First-principles data

1. FeGa$_{3}$ (space group P4$_{2}$/mnm), Nb$_{Fe}$, substitution level 1/8: BEEF-vdW (remark: doubtful: the moment doesn't fit the electron count, so bands are partly filled on this k-mesh) total magnetic moment per cell 0.799 μB, maximum spin magnetic moment on a single atom 0.519 μB
2. In5AlAs3Sb3 (space group Pm), neutral In-on-As antisite (site 1 of 3), 24-atom cell: hybrid DFT (HSE06) (remark: doubtful) total magnetic moment per cell 0.000 μB
3. Cs$_{2}$OsCl$_{5}$Br (space group I4mm), I$_{Br}$, substitution level 1/4: r²SCAN+D3(BJ)-ATM total magnetic moment per cell 8 μB, maximum spin magnetic moment on a single atom 1.330 μB
4. high-temperature hexagonal BaAl$_{2}$O$_{4}$, As$_{O}$ (5-fold site), substitution level 1/24: DFT-PBEsol total magnetic moment per cell 1 μB, maximum spin magnetic moment on a single atom 0.367 μB
5. AlBrI$_{2}$ (space group Cm), Va$_{I}$ (q = 0) (2-fold site), simulation box of 36 atoms: r²SCAN+D4 total magnetic moment per cell 1 μB, maximum spin magnetic moment on a single atom 0.124 μB
6. chalcopyrite CdSnP2 (space group I-42d), Re substituting for Sn, 1 in 10: DFT (r2SCAN) total magnetic moment per cell 1 μB, maximum spin magnetic moment on a single atom 0.445 μB
7. Rb$_{2}$CoI$_{4}$ (space group P2$_{1}$/m), Va$_{Rb}$ (q = 0) (11-fold site), simulation box of 28 atoms: HLE17 total magnetic moment per cell 11.03 μB, maximum spin magnetic moment on a single atom 2.346 μB
8. RaMn2Bi2 (space group I4/mmm), neutral Bi vacancy, 25-atom cell: DFT-PBEsol (remark: doubtful: a missing or small moment may come from starting with too little spin, or none) total magnetic moment per cell 0.000 μB
9. stannite Cu$_{2}$HgGeS$_{4}$, As$_{Hg}$, substitution level 1/4: DFT (LDA) (remark: doubtful) total magnetic moment per cell 0.004 μB, maximum spin magnetic moment on a single atom 0.001 μB
10. α-SrSiO$_{3}$ (space group C2/c), Sb$_{Si}$ (site 2 of 2), substitution level 1/6: DFT (r2SCAN) total magnetic moment per cell 1 μB, maximum spin magnetic moment on a single atom 0.284 μB
11. K2AuCoO4 (space group Pm), Ni substituting for Co, 1 in 4: WC total magnetic moment per cell 7 μB, maximum spin magnetic moment on a single atom 1.531 μB
12. α-NiMoO4 (space group C2/m), N substituting for O (site 3 of 5), 6.25% N: PBEsol+SOC total magnetic moment per cell 6.992 μB, maximum spin magnetic moment on a single atom 1.497 μB, magnitude of the largest atomic orbital magnetic moment 0.144 μB
13. ordered Mg$_{0.25}$Cd$_{0.25}$Zn$_{0.5}$O (space group I$\bar{4}$2m), Va$_{Cd}$ (q = 0), simulation box of 32 atoms: M08-SO total magnetic moment per cell 2 μB, maximum spin magnetic moment on a single atom 0.437 μB
14. zincblende GaN, Cr$_{Ga}$, 6.25% Cr-doped: DD-RSH-CAM total magnetic moment per cell 3 μB, maximum spin magnetic moment on a single atom 2.973 μB
15. LiFeW2O8 (space group C2/c), Ni substituting for Fe, 1 in 4: DFT-PBEsol (remark: not the ground state; doubtful: two programs disagree under PBEsol) total magnetic moment per cell 16 μB
16. InGa2TeSe2 (space group P3m1), Bi substituting for Te (site 2 of 2), 1 in 8: DFT (r2SCAN) (remark: doubtful: the moment doesn't fit the electron count, so bands are partly filled on this k-mesh) total magnetic moment per cell 0.556 μB, maximum spin magnetic moment on a single atom 0.150 μB